DFT results

Within r2SCAN, TiNbPd in P-3m1, no. 164 is found to have a magnitude of e²qQ/h at the Nb site of 45.2 MHz, a Nb NQR frequency ν_NQR (highest line) of 7.54 MHz, a main component Vzz of the EFG tensor at Pd of -0.09 ×10²¹ V/m², an asymmetry parameter of the electric field gradient at Pd of 0.00, a magnitude of e²qQ/h at the Pd site of 1.36 MHz and a Pd NQR frequency ν_NQR (highest line) of 0.408 MHz.
Within r2SCAN, BaMgAu2Al in I-4m2, no. 119 is found to have a magnitude of e²qQ/h at the Mg site of 3.68 MHz, a Mg NQR frequency ν_NQR (highest line) of 1.11 MHz, a main component Vzz of the EFG tensor at Al of -0.72 ×10²¹ V/m², an asymmetry parameter of the electric field gradient at Al of 0.00, a magnitude of e²qQ/h at the Al site of 2.55 MHz and an Al NQR frequency ν_NQR (highest line) of 0.765 MHz.